* Ga2Al2N3As (space group Cmm2): r2SCAN0 (remark: doubtful) calculated lowest direct bandgap 1.181 eV